DFT results

formula	symmetry	method	result
VCo2Rh	P4/mmm	r2SCAN with spin–orbit coupling	orbital moments (spins along c, V) -0.016 μB; orbital moments (spins along c, Co) 0.069 μB; orbital moments (spins along c, Rh) 0.016 μB; orbital moments (spins along a, V) -0.017 μB; orbital moments (spins along a, Co) 0.061 μB
AlVRh2	#139	r2SCAN with spin–orbit coupling	orbital moments (spins along a, V) 0.002 μB
CuMoO3F2	P21/m	r2SCAN with spin–orbit coupling	orbital moments (spins along [1 0 −2], Cu) 0.032 μB; orbital moments (spins along b, Cu) 0.054 μB
ZrTi5Co4	P4/mmm	r2SCAN with spin–orbit coupling	orbital moments (spins along c, Zr) -0.004 μB; orbital moments (spins along a, Zr) -0.001 μB
MoMnMg2O6	#1	r2SCAN with spin–orbit coupling	orbital moments (spins along [1 0.87 0.29], Mn) -0.016 μB; orbital moments (spins along [1 0.87 0.29], Mo) -0.037 μB; orbital moments (spins along [0.06 0.27 1], Mn) -0.007 μB; orbital moments (spins along [0.06 0.27 1], Mo) -0.041 μB
TiCoRuZn	P4mm	r2SCAN with spin–orbit coupling	orbital moments (spins along c, Ti) -0.003 μB; orbital moments (spins along c, Co) 0.045 μB; orbital moments (spins along c, Ru) 0.001 μB; orbital moments (spins along a, Co) 0.055 μB
MnTeSe4	#12	r2SCAN with spin–orbit coupling	orbital moments (spins along b, Mn) 0.030 μB
Fe2NbB	#63	r2SCAN with spin–orbit coupling	orbital moments (spins along a, Nb) -0.005 μB; orbital moments (spins along c, Nb) 0.000 μB
V3FeZn2O8	#166	r2SCAN with spin–orbit coupling	orbital moments (spins along c, V) -0.033 μB; orbital moments (spins along a, V) -0.029 μB
CrGeOS	R3m	r2SCAN with spin–orbit coupling	orbital moments (spins along b, Cr) -0.025 μB
Ni2RhCu6	P-6m2	r2SCAN with spin–orbit coupling	orbital moments (spins along c, Ni) 0.038 μB; orbital moments (spins along a, Ni) 0.029 μB
HfCrN	#129	r2SCAN with spin–orbit coupling	orbital moments (spins along c, Hf) -0.004 μB
CuPt2Rh	#166	r2SCAN with spin–orbit coupling	orbital moments (spins along c, Cu) 0.001 μB; orbital moments (spins along a, Cu) -0.006 μB
GaCoMg	#107	r2SCAN with spin–orbit coupling	orbital moments (spins along a, Co) 0.064 μB
CoV2Ge	#11	r2SCAN with spin–orbit coupling	orbital moments (spins along b, Co) 0.054 μB
CrGe2F6	#15	r2SCAN with spin–orbit coupling	orbital moments (spins along b, Cr) -0.032 μB